r2SCAN gives a neutral missing O atom (V$_\text{O}$) in lanthanum yttrium oxide LaY$_7$O$_{12}$ in C2/c (Wyckoff position 8f (0.13, 0.36, 0.03), in the O-rich limit) a unrelaxed formation energy of 7.07 eV and a change of net moment of 0.0 μB.
r2SCAN gives ZrAu3Zn in C2/m a unscreened plasma energy of free electrons of 3.94 eV, a least unscreened plasma energy over polarisations of 2.77 eV, a lowest plasmon of 11.87 eV, a sunlight absorbed by an opaque piece of 44 %, a daylight through a 10 nm film of 21 % and a width of hyperbolic range of 0.00 eV.